DFT results

Task: estimate the r²SCAN result for Heusler AlNi2Sc.
Answer: vibrational entropy (50 K) 8.0 J/(mol K), vibrational entropy (100 K) 32.4 J/(mol K), vibrational entropy (200 K) 80.4 J/(mol K), vibrational entropy (298 K) 115.6 J/(mol K), vibrational entropy (600 K) 182.0 J/(mol K) and vibrational entropy (1000 K) 232.4 J/(mol K)

Experiment gives ZrSi2 (Cmcm) a heat capacity of 64.71 J/(mol K) (298.15 K).
Q: What does r²SCAN give for C49 zirconium disilicide (ZrSi2)?
A: The isochoric heat capacity (50 K) is 6.9 J/(mol K), the isochoric heat capacity (100 K) is 29.4 J/(mol K), the isochoric heat capacity (200 K) is 56.1 J/(mol K), the isochoric heat capacity (298 K) is 65.4 J/(mol K), the isochoric heat capacity (600 K) is 72.3 J/(mol K) and the isochoric heat capacity (1000 K) is 73.8 J/(mol K).

Q: What does r2SCAN+rVV10 give for rhombohedral cesium lead neptunium sulfide Cs3PbNp3S8 (R-3m)?
A: The energy above hull is 16 meV/atom, the cohesive energy is 4.66 eV/atom, the states at Fermi level is 0.30 per eV per atom, the unenhanced Sommerfeld coefficient is 10.5 mJ/(mol K²), the density is 5.54 g/cm³ and the formation energy with spin-orbit coupling is -1.644 eV/atom.

Q: What does r²SCAN give for orthorhombic Mg8B5N10I (Imma)?
A: The isochoric heat capacity (50 K) is 53 J/(mol K), the isochoric heat capacity (100 K) is 144 J/(mol K), the isochoric heat capacity (200 K) is 302 J/(mol K), the isochoric heat capacity (298 K) is 396 J/(mol K), the isochoric heat capacity (600 K) is 514 J/(mol K) and the isochoric heat capacity (1000 K) is 559 J/(mol K).

Q: What does r²SCAN give for NaAu2O4 (I41/a)?
A: The energy above hull is 45 meV/atom, the cohesive energy is 3.28 eV/atom, the states at Fermi level is 0.34 per eV per atom, the unenhanced Sommerfeld coefficient is 5.67 mJ/(mol K²), the density is 8.35 g/cm³ and the formation energy with spin-orbit coupling is -0.559 eV/atom.

Task: estimate the r²SCAN result for monoclinic titanium rhodium germanide Ti2RhGe2 (C2/m).
Answer: energy above hull 95 meV/atom, cohesive energy 5.18 eV/atom, states at Fermi level 0.69 per eV per atom, unenhanced Sommerfeld coefficient 8.10 mJ/(mol K²) and density 7.25 g/cm³

Task: estimate the PBEsol+DMFT result for trigonal Ta2Nb intermetallic (P-3m1).
Answer: electronic heat capacity coefficient γ 9.141 mJ/(mol K²)

Task: estimate the PBEsol+DMFT result for a (0001) slab of hexagonal Co3PtNi3 intermetallic (P6_3/m) (6.1 Å thin film).
Answer: electronic heat capacity coefficient γ 282.87 mJ/(mol K²)

Task: estimate the r²SCAN result for Mn3Ni (P4/mmm).
Answer: energy above hull 7 meV/atom, cohesive energy 3.72 eV/atom, states at Fermi level 0.69 per eV per atom, unenhanced Sommerfeld coefficient 6.48 mJ/(mol K²) and density 6.87 g/cm³

Q: What does r²SCAN give for monoclinic MgZrAu6 intermetallic (C2/m)?
A: The energy above hull is 32 meV/atom, the cohesive energy is 3.94 eV/atom, the states at Fermi level is 0.32 per eV per atom, the unenhanced Sommerfeld coefficient is 6.08 mJ/(mol K²), the density is 15.11 g/cm³ and the formation energy with spin-orbit coupling is -0.469 eV/atom.

Q: What does r²SCAN give for orthorhombic Co2Ir3Pt2 intermetallic (Cmmm)?
A: The energy above hull is 81 meV/atom, the cohesive energy is 6.02 eV/atom, the states at Fermi level is 0.91 per eV per atom, the unenhanced Sommerfeld coefficient is 15.05 mJ/(mol K²), the density is 18.54 g/cm³ and the formation energy with spin-orbit coupling is 0.004 eV/atom.

Task: estimate the r²SCAN result for Cu2BeSnS4 (I-42m).
Answer: vibrational entropy (50 K) 24.0 J/(mol K), vibrational entropy (100 K) 72.0 J/(mol K), vibrational entropy (200 K) 157.6 J/(mol K), vibrational entropy (298 K) 223.2 J/(mol K), vibrational entropy (600 K) 352.8 J/(mol K) and vibrational entropy (1000 K) 452.8 J/(mol K)

Q: What does r²SCAN give for rhombohedral yttrium silver tin sulfide Y3Ag4SnS8 (R-3m)?
A: The energy above hull is 43 meV/atom, the cohesive energy is 4.39 eV/atom, the states at Fermi level is 0.09 per eV per atom, the unenhanced Sommerfeld coefficient is 3.5 mJ/(mol K²), the density is 5.25 g/cm³ and the formation energy with spin-orbit coupling is -1.220 eV/atom.

Task: estimate the r²SCAN result for Y2Ni15Zn2 (R-3m).
Answer: energy above hull 26 meV/atom, cohesive energy 4.47 eV/atom, states at Fermi level 0.83 per eV per atom, unenhanced Sommerfeld coefficient 37.2 mJ/(mol K²) and density 8.33 g/cm³

Task: estimate the GGA-PBEsol result for cubic PdAl2 intermetallic (Fm-3m).
Answer: lowest optical phonon at the zone centre (negative if imaginary) 242.6 cm⁻¹, mean linear thermal expansion coefficient at 300 K 9.618 10⁻⁶/K, mean Grüneisen parameter at 300 K 1.538, heat capacity at constant pressure at 300 K 69.96 J/(mol K) and entropy at 298.15 K 85.98 J/(mol K)

Q: What does r²SCAN give for MnCuAl (P4/nmm)?
A: The energy above hull is 68 meV/atom, the cohesive energy is 3.76 eV/atom, the states at Fermi level is 0.38 per eV per atom, the unenhanced Sommerfeld coefficient is 2.70 mJ/(mol K²) and the density is 6.14 g/cm³.

Task: estimate the PBEsol+DMFT result for Co2Ni (I41/amd).
Answer: electronic heat capacity coefficient γ 57.36 mJ/(mol K²)

Q: What does r²SCAN give for Sc5AuAl4 (P4/mmm)?
A: The energy above hull is 26 meV/atom, the cohesive energy is 4.33 eV/atom, the states at Fermi level is 0.50 per eV per atom, the unenhanced Sommerfeld coefficient is 11.7 mJ/(mol K²), the density is 4.56 g/cm³ and the formation energy with spin-orbit coupling is -0.547 eV/atom.

Task: estimate the r²SCAN result for trigonal ZnBaOSe (P3m1).
Answer: vibrational entropy (50 K) 21.6 J/(mol K), vibrational entropy (100 K) 56.0 J/(mol K), vibrational entropy (200 K) 107.2 J/(mol K), vibrational entropy (298 K) 142.4 J/(mol K), vibrational entropy (600 K) 208.8 J/(mol K) and vibrational entropy (1000 K) 259.2 J/(mol K)

Task: estimate the r²SCAN result for Y2HfO5 (Pnma).
Answer: vibrational entropy (50 K) 13.6 J/(mol K), vibrational entropy (100 K) 46.4 J/(mol K), vibrational entropy (200 K) 116.0 J/(mol K), vibrational entropy (298 K) 173.6 J/(mol K), vibrational entropy (600 K) 296.0 J/(mol K) and vibrational entropy (1000 K) 393.6 J/(mol K)

Task: estimate the PBEsol+DMFT result for tetragonal Co4RuFeSc2C2 (I4/mmm).
Answer: electronic heat capacity coefficient γ 41.87 mJ/(mol K²)

Task: estimate the r²SCAN result for tetragonal YAg6Ga2 intermetallic (P4/mmm).
Answer: energy above hull 53 meV/atom, cohesive energy 3.21 eV/atom, states at Fermi level 0.40 per eV per atom, unenhanced Sommerfeld coefficient 8.46 mJ/(mol K²) and density 8.71 g/cm³

Q: What does PBEsol+DMFT give for tetragonal ruthenium diselenide (RuSe2) (P4_2/mnm)?
A: The electronic heat capacity coefficient γ is 3.420 mJ/(mol K²).

Task: estimate the PBEsol+DMFT result for orthorhombic HfZr2Ta3Mn6 intermetallic (Cmmm).
Answer: electronic heat capacity coefficient γ 34.92 mJ/(mol K²)

Task: estimate the PBEsol+DMFT result for trigonal V6CO2 (P-31m) (constrained to the Ti6CO2 lattice).
Answer: electronic heat capacity coefficient γ 30.987 mJ/(mol K²)

Q: What does PBEsol+DMFT give for tetragonal strontium ruthenium phosphide SrRuP (P4/nmm) (-0.8% (001) biaxial strain)?
A: The electronic heat capacity coefficient γ is 4.338 mJ/(mol K²).

Task: estimate the PET-OMAD-S (machine-learned potential) result for rhombohedral GeSiC2 (R3m).
Answer: lowest optical phonon at the zone centre (negative if imaginary) 202.2 cm⁻¹, mean linear thermal expansion coefficient at 300 K 3.063 10⁻⁶/K, thermal expansion coefficient across the c axis at 300 K 2.872 10⁻⁶/K, thermal expansion coefficient along the c axis at 300 K 3.446 10⁻⁶/K, mean Grüneisen parameter at 300 K 0.791 and heat capacity at constant pressure at 300 K 60.84 J/(mol K)

Q: What does r²SCAN give for monoclinic Sr3RhAg intermetallic (P2_1/c)?
A: The energy above hull is 33 meV/atom, the cohesive energy is 2.95 eV/atom, the states at Fermi level is 0.52 per eV per atom, the unenhanced Sommerfeld coefficient is 6.10 mJ/(mol K²) and the density is 4.73 g/cm³.

Task: estimate the PBEsol+DMFT result for a (110) slab of tetragonal NiCu4 intermetallic (I4/m) (4.0 Å thin film).
Answer: electronic heat capacity coefficient γ 10.590 mJ/(mol K²)

Q: What does r2SCAN+rVV10 give for melt-quenched amorphous ZnInGaOx (Zn:In:Ga = 49:35:16) (remark: a learned potential made the glass)?
A: The vibrational entropy at 300 K is 2.71 k_B per atom and the zero-point energy is 60.3 meV/atom.

Task: estimate the PET-MAD, harmonic, on a structure that the potential relaxed and DFT didn't result for monoclinic ruthenium silver phosphide Ru2AgP3 (Pm).
Answer: ratio of the lowest phonon gap's upper edge to its lower (1 if there is no gap) by a learned potential 1, zero-point energy by a learned potential 44.4 meV per atom and vibrational entropy at 298 K by a learned potential 156.6 J/(mol K)

Q: What does r²SCAN give for Ba3ZnON2 (P4/mmm)?
A: The isochoric heat capacity (50 K) is 63.0 J/(mol K), the isochoric heat capacity (100 K) is 109.9 J/(mol K), the isochoric heat capacity (200 K) is 144.2 J/(mol K), the isochoric heat capacity (298 K) is 157.5 J/(mol K), the isochoric heat capacity (600 K) is 169.4 J/(mol K) and the isochoric heat capacity (1000 K) is 172.9 J/(mol K).